compound	symmetry	method	result
Na₂CaSnAs₂	No. 26	r2SCAN+rVV10	electrons per atom (filled shells, Sn 5s) 1.6; band centre from the valence band top (filled shells, Sn 5s) -6.97 eV; electrons per atom (filled shells, Sn 5p) 2.6; electrons per atom (filled shells, As 4s) 1.7; band centre from the valence band top (filled shells, As 4s) -10.29 eV; electrons per atom (filled shells, As 4p) 4.3
YPd₄Ga₆	No. 187	DFT (r2SCAN)	electrons per atom (filled shells, Y 4d) 1.9; band centre from the Fermi level (filled shells, Y 4d) -2.52 eV; electrons per atom (filled shells, Pd 4d) 9.3; band centre from the Fermi level (filled shells, Pd 4d) -3.79 eV; electrons per atom (filled shells, Ga 4s) 1.1; band centre from the Fermi level (filled shells, Ga 4s) -6.65 eV
YMgZn	No. 194	DFT (r2SCAN)	electrons per atom (filled shells, Y 4d) 2.9; band centre from the Fermi level (filled shells, Y 4d) -1.47 eV; electrons per atom (filled shells, Zn 3d) 9.9; band centre from the Fermi level (filled shells, Zn 3d) -7.19 eV
RbNpS₃	No. 221	r2SCAN+rVV10	electrons per atom (filled shells, Rb 4p) 6.0; band centre from the Fermi level (filled shells, Rb 4p) -10.33 eV; electrons per atom (filled shells, Np 6d) 2.6; electrons per atom (filled shells, Np 5f) 3.9; band centre from the Fermi level (filled shells, Np 5f) -1.50 eV; electrons per atom (filled shells, S 3p) 4.4
Fe₂Pt₃Ag	No. 123	DFT (r2SCAN)	electrons per atom (filled shells, Fe 3d) 6.5; band centre from the Fermi level (filled shells, Fe 3d) -3.49 eV; electrons per atom (filled shells, Pt 5d) 9.1; band centre from the Fermi level (filled shells, Pt 5d) -3.43 eV; electrons per atom (filled shells, Ag 4d) 9.8; band centre from the Fermi level (filled shells, Ag 4d) -4.46 eV
BaHfGeO₅	No. 15	DFT (r2SCAN)	electrons per atom (filled shells, Ge 4p) 1.0; band centre from the valence band top (filled shells, Ge 4p) -3.82 eV; electrons per atom (filled shells, O 2p) 5.1; band centre from the valence band top (filled shells, O 2p) -1.91 eV
C₁₆H₆O₈Zn₂	No. 15	r2SCAN+rVV10	electrons per atom (filled shells, O 2p) 4.8; band centre from the valence band top (filled shells, O 2p) -3.63 eV
TiTa₃Ru₄	No. 47	DFT (r2SCAN)	electrons per atom (filled shells, Ti 3d) 2.7; band centre from the Fermi level (filled shells, Ti 3d) -3.14 eV; electrons per atom (filled shells, Ta 5d) 3.8; band centre from the Fermi level (filled shells, Ta 5d) -3.68 eV; electrons per atom (filled shells, Ru 4d) 7.3; band centre from the Fermi level (filled shells, Ru 4d) -3.64 eV